Computed values

Calculations on electrons in monoclinic Ga₃AsSe₃ in #8 with r²SCAN+SOC (remark: The undoped crystal's own electrons and holes change the coefficient by 10 μV/K or more up to 10¹⁸ per cm³ at 900 K, and the second set's often at heavier doping and lower temperature too. Those values hang on the gap, and on giving electrons and holes the same relaxation time. r2SCAN usually makes a gap too narrow. HSE06 gives these bands a gap of 1.31 eV) yield a (S²σ/τ)_max at T = 300 K subject to abs(S) ≥ 100 μV/K of 1.5 ×10¹⁰ W/(m K² s) and a (S²σ/τ)_max at T = 600 K subject to abs(S) ≥ 100 μV/K of 14 ×10¹⁰ W/(m K² s).
With r²SCAN+SOC, we obtain for holes in trigonal AlBiTeO₆ in #163 a (S²σ/τ)_max at T = 300 K subject to abs(S) ≥ 100 μV/K of 6.8 ×10¹⁰ W/(m K² s).
With HSE06+SOC, we obtain for electrons in orthorhombic CdHg₂Se₂S in #36 a largest ratio of power factor to scattering time at 300 K of 0.91 ×10¹⁰ W/(m K² s), a largest ratio of power factor to scattering time at 600 K of 2.6 ×10¹⁰ W/(m K² s) and a largest ratio of power factor to scattering time at 900 K of 4.7 ×10¹⁰ W/(m K² s).
Calculations on holes in PbTeO3 in P41 with r²SCAN+SOC yield a largest ratio of power factor to scattering time at 300 K of 19 ×10¹⁰ W/(m K² s), a largest ratio of power factor to scattering time at 600 K of 27 ×10¹⁰ W/(m K² s) and a largest ratio of power factor to scattering time at 900 K of 28 ×10¹⁰ W/(m K² s).
With HSE06+SOC, we obtain for electrons in tetragonal CdMgSi₂P₄ in #82 a largest ratio of power factor to scattering time at 300 K of 6.9 ×10¹⁰ W/(m K² s), a largest ratio of power factor to scattering time at 600 K of 23 ×10¹⁰ W/(m K² s) and a largest ratio of power factor to scattering time at 900 K of 44 ×10¹⁰ W/(m K² s).
With r²SCAN+SOC, we obtain for electrons in monoclinic BiTeSe₃ in #11 (remark: The undoped crystal's own electrons and holes change the coefficient by 10 μV/K or more up to 10²¹ per cm³ at 300 K, up to 10²¹ at 600 K and up to 10²¹ at 900 K, and the second set's often at heavier doping and lower temperature too. Those values hang on the overlap, and on giving electrons and holes the same relaxation time. r2SCAN can close a real gap. HSE06 gives these bands no gap) a largest ratio of power factor to scattering time at 300 K of 0.20 ×10¹⁰ W/(m K² s), a largest ratio of power factor to scattering time at 600 K of 0.17 ×10¹⁰ W/(m K² s) and a largest ratio of power factor to scattering time at 900 K of 0.18 ×10¹⁰ W/(m K² s).
Calculations on holes in monoclinic AlCdCuS₃ in #8 with HSE06+SOC yield a largest ratio of power factor to scattering time at 300 K of 14 ×10¹⁰ W/(m K² s), a largest ratio of power factor to scattering time at 600 K of 25 ×10¹⁰ W/(m K² s) and a largest ratio of power factor to scattering time at 900 K of 34 ×10¹⁰ W/(m K² s).
With r²SCAN+SOC, we obtain for holes in Pb9TiO11 in P4 a largest ratio of power factor to scattering time at 300 K of 7.0 ×10¹⁰ W/(m K² s), a largest ratio of power factor to scattering time at 600 K of 11 ×10¹⁰ W/(m K² s) and a largest ratio of power factor to scattering time at 900 K of 15 ×10¹⁰ W/(m K² s).